Y2NiPd7P4 (space group P-1) (close pair) was studied in DFT-HSE06 (remark: doubtful: it includes the strain energy of another functional's geometry), where its binding energy Eb of the defect pair (negative for attraction) equals -0.047 eV.
Mg5CrSi6O18 (space group Imm2) (close pair) was studied in r2SCAN+rVV10 (remark: doubtful: it includes the strain energy of another functional's geometry), where its binding energy Eb of the defect pair (negative for attraction) equals 0.006 eV.